Simulation summary

tetragonal Be2TeSe (space group I-42d, No. 122), Se self-interstitial, in the growth regime where the defect forms most readily | r2SCAN with HSE06 band edges | defect formation energy with EF halfway between the VBM and CBM: 3.84 eV
SiO2(101) (I-42d)/IrF3(0001) junction | r2SCAN+rVV10 with HSE06 band edges | valence band lineup (SiO2 measured from IrF3): -3.45 eV | conduction band lineup (SiO2 measured from IrF3): 1.15 eV
hexagonal V4InGeN2 (space group P-6m2, No. 187) | r2SCAN | C11: 226 GPa | C12: 106 GPa | C13: 71.4 GPa | C33: 253 GPa | C44: 86.9 GPa
hexagonal Ta2Ni3Ge (space group P6_3/mmc, No. 194) | r2SCAN | μ_0M_s: 0.44 T | spin polarisation at the Fermi level: -3 %
Ru/AlGaSb2(001) interface | r2SCAN | interfacial energy γ: 1.09 J/m2
tetragonal CuCd2InS4 (space group I-42m, No. 121) | r2SCAN+rVV10 | heat of formation: -0.70 eV atom⁻¹
tetragonal CsClF (space group I4/mmm, No. 139) | r2SCAN | theoretical direct band gap: 3.638 eV
monoclinic CsRb2ThI8 (space group P2/m, No. 10) | r2SCAN+rVV10 | free-carrier plasma frequency: 1.95 eV | RMS Fermi velocity: 12.1 ×10⁵ m/s | product of resistivity and mean free path: 156 ×10⁻¹⁶ Ω m² | smallest principal plasma frequency: 0.01 eV | largest intraband plasma frequency: 3.38 eV | ρ0λ along the best axis: 52.1 ×10⁻¹⁶ Ω m²
cubic ZrPtAgIn (space group F-43m, No. 216) | r2SCAN | interband ε2 at 3 eV: 16 | interband ε2 at 5 eV: 13
TiF4 (space group C2/c) | HSE06 | theoretical electronic band gap: 7.25 eV
tetragonal IrCoIn2 (space group P4/mmm, No. 123) | PBEsol | volume per atom: 15.6 Å3/atom
monoclinic CuCd2GaS4 (space group Cm, No. 8), holes | r2SCAN with spin–orbit coupling (remark: The undoped crystal's own electrons and holes change the coefficient by 10 μV/K or more up to 10¹⁸ per cm³ at 300 K, up to 10¹⁹ at 600 K and up to 10²⁰ at 900 K, and the second set's often at heavier doping and lower temperature too. Those values, of which some even have their sign reversed, hang on the gap, and on giving electrons and holes the same relaxation time. r2SCAN usually makes a gap too narrow. HSE06 gives these bands a gap of 1.13 eV) | Seebeck coefficient at 300 K and a carrier concentration of 1e+18 cm⁻³: 557 μV/K | Seebeck coefficient at 300 K and a carrier concentration of 1e+19 cm⁻³: 389 μV/K | Seebeck coefficient at 300 K and a carrier concentration of 1e+20 cm⁻³: 199 μV/K | Seebeck coefficient at 300 K and a carrier concentration of 1e+21 cm⁻³: 58 μV/K